{"formula": "Li4Hf3S8", "sg": "R-3m", "xc": "r²SCAN+rVV10", "unit cell volume (hexagonal axes) [Å³]": 888.3, "number of atoms in the cell": 45}
{"formula": "Ba4Zn3CdSn4", "sg": "Imm2", "xc": "hybrid DFT (HSE06)", "unit cell volume [Å³]": 783.9, "number of formula units Z": 2}
{"formula": "SnSi3Ge4", "sg": "Fmm2", "xc": "DFT (PBE)", "unit cell volume [Å³]": 760.9, "number of formula units Z": 4, "volume per atom [Å³]": 23.78}
{"formula": "In2HfN2", "sg": "R-3m", "xc": "r²SCAN+rVV10+SOC", "unit cell volume (hexagonal axes, Z = 3) [Å³]": 260.3, "volume per atom [Å³]": 17.35}
{"formula": "ordered WS0.75Se1.25", "sg": "Cm", "xc": "PBE+D3(BJ)", "unit cell volume [Å³]": 454.0, "number of atoms in the cell": 24}
{"formula": "TaNbS", "sg": "P4/nmm", "xc": "DFT (r2SCAN)", "unit cell volume (Z = 4) [Å³]": 205.3}
{"formula": "LiNbO3-type ZnGeO3", "xc": "BEEF-vdW", "unit cell volume (hexagonal axes, Z = 6) [Å³]": 300.8, "volume per atom [Å³]": 10.03}
{"formula": "LaCN2F", "sg": "Cmcm", "xc": "DFT (r2SCAN)", "unit cell volume (20 atoms) [Å³]": 264.7, "volume per atom [Å³]": 13.24}
{"formula": "Be2Ge2PAs3", "sg": "C2", "xc": "hybrid DFT (HSE06)", "unit cell volume [Å³]": 304.8, "number of formula units Z": 2}
{"formula": "Sc3MgRu4", "sg": "Im-3m", "xc": "DFT (r2SCAN)", "unit cell volume (16 atoms) [Å³]": 255.0}
{"formula": "Hf3Ru3BiAsP", "sg": "P-6", "xc": "DFT (PBE)", "unit cell volume [Å³]": 157.0, "number of formula units Z": 1}
{"formula": "LaGdO3", "sg": "P3m1", "xc": "DFT (PBE)", "unit cell volume [Å³]": 77.77, "number of atoms in the cell": 5, "volume per atom [Å³]": 15.55}